According to GGA-PBEsol, KMnO2 (No. 13) has a net moment per formula unit of 0.00 μB. According to r2SCAN meta-GGA, CePd2Sn3 (No. 57) has a net magnetic moment of 0.00 μB per formula unit. At the HSE03 level, TaCoIrNi (No. 47) shows a net magnetic moment of 1.10 μB per formula unit. According to HSE06 hybrid DFT, K3AlO3 (No. 12) has a net moment of 0.00 μB/formula unit. At the r2SCAN+rVV10 level, pyrite-type CdSe2 (No. 205) shows a magnetic moment of 0.00 μB per formula unit. At the r2SCAN+rVV10 level, La2MgAl7 (P-4m2) shows a total magnetic moment of 0.00 μB per formula unit. At the GGA-PBEsol level, dicobalt germanide (No. 62) shows a net moment per formula unit of 0.76 μB. According to r2SCAN meta-GGA, Ag2PdO3 (R3c) has a net moment per formula unit of 0.00 μB. According to r2SCAN meta-GGA, Sr2NiRhO6 (No. 225) has a magnetic moment per formula unit of 0.00 μB. According to r2SCAN meta-GGA, PtTe2 (P-3m1) has a net magnetic moment of 0.00 μB/formula unit. According to r2SCANh, Ga4Al6BiSb7As2 (P1) has a net magnetic moment of 0.00 μB/formula unit. According to HSE06 hybrid DFT, EuCuAs (P4/nmm) (remark: another spin order may be lower) has a magnetic moment of 6.99 μB per formula unit. At the DFT-LDA level, VSnS3Se (Pm) (remark: doubtful: it relaxed to a cell whose proportions differ from the given one's by over 8%) shows a magnetic moment of 0.00 μB/formula unit. According to r2SCAN+rVV10, SrAc2Te2Se (Immm) has a magnetic moment of 0.00 μB per formula unit. According to r2SCAN meta-GGA, AuHf18Sn5O48 (No. 3) (remark: the magnetic order is undecided) has a magnetic moment per formula unit of 1.00 μB. At the HSE06 hybrid DFT level, Ag2InNiF8 (No. 10) shows a magnetic moment of 1.00 μB per formula unit.